{"compound": "hafnium oxide (HfO₂)", "space_group": "No. 29", "system": "vacancy-vacancy pair (V_O–V_O)", "method": "r²SCAN", "metastable ε(4+/3+) − Ev [eV]": 2.99, "metastable ε(3+/2+) − Ev [eV]": 2.81, "metastable ε(0/1-) − Ev [eV]": 4.30, "metastable ε(1-/2-) − Ev [eV]": 4.41, "metastable ε(2-/3-) − Ev [eV]": 4.67, "metastable ε(3-/4-) − Ev [eV]": 4.50}
{"compound": "Na3P11", "space_group": "Pbcn", "method": "HSE06", "calculated minimum direct energy gap [eV]": 2.58, "calculated energy gap including spin-orbit interaction [eV]": 2.58}
{"compound": "C₈H₁₂O₄", "space_group": "No. 2", "method": "HSE06", "calculated band gap [eV]": 6.16}
{"compound": "Na2Sb3Te6", "space_group": "C2/m", "method": "r2SCAN+rVV10", "heat of formation [eV/atom]": -0.38}
{"compound": "CoTi₂", "space_group": "No. 140", "system": "lattice fixed to that of Zr₂Co", "method": "MACE-MPA-0 (machine-learned potential)", "lowest optical phonon frequency at Γ (imaginary shown as negative) [cm⁻¹]": -75.17}
{"compound": "InZn₂CuSe₄", "space_group": "No. 121", "method": "HSE06", "calculated minimum direct energy gap [eV]": 1.44}
{"compound": "ZnInGaSe4", "space_group": "I-4", "method": "Slack's formula on r2SCAN+rVV10's elastic constants", "phonon thermal conductivity at T = 300 K (Slack model) [W m-1 K-1]": 3.4}
{"compound": "NiFe₂P₃O₁₂", "space_group": "No. 167", "system": "evaluated at temperature T = 300 K", "method": "r2SCAN+U", "frequency at which the normalised accumulated lattice thermal conductivity for 100 nm crystallites reaches 50% [cm⁻¹]": 72, "frequency at which the normalised accumulated lattice thermal conductivity for 100 nm crystallites reaches 90% [cm⁻¹]": 190}
{"compound": "Y3TiO6", "space_group": "Pm", "method": "r2SCAN+U", "calculated band gap [eV]": 2.10}
{"compound": "Pd₃CoO₆", "space_group": "No. 65", "method": "r2SCAN+U", "average net Bader charge per Co atom [e]": 1.45, "average net Bader charge per Pd atom [e]": 1.32, "average net Bader charge per O atom [e]": -0.90}
{"compound": "Co₄MnSc", "space_group": "No. 216", "method": "r²SCAN", "main component Vzz of the EFG tensor at Sc [×10²¹ V/m²]": 0.00, "main component Vzz of the EFG tensor at Mn [×10²¹ V/m²]": 0.00, "main component Vzz of the EFG tensor at Co [×10²¹ V/m²]": -3.18, "electric field gradient asymmetry η at the cobalt nucleus": 0.00, "Co quadrupolar coupling constant CQ (absolute value) [MHz]": 32.3, "highest Co NQR frequency [MHz]": 6.91}
{"compound": "B19 MoIr", "space_group": "Pmma", "method": "r²SCAN", "DOS at the Fermi level [per eV per atom]": 0.65}
{"compound": "Al₆Cu₇Ni", "space_group": "No. 166", "system": "neutral missing Cu atom", "method": "r²SCAN", "net moment change per monovacancy (ΔM_vac) [Bohr magnetons]": 0.00}
{"compound": "InPt₂Y", "space_group": "No. 225", "method": "PBEsol", "compression modulus [GPa]": 140}
{"compound": "AgBr₅", "space_group": "No. 11", "method": "r2SCAN+rVV10", "electron effective mass along [010] [m_0]": 0.84, "me* at 10° from [10−1] [m_0]": 2.3, "me* at 4° from [101] [m_0]": 5.4}
{"compound": "cadmium indium selenide (CdIn₂Se₄)", "space_group": "No. 121", "method": "r2SCAN+rVV10", "heat of formation [eV/atom]": -0.71}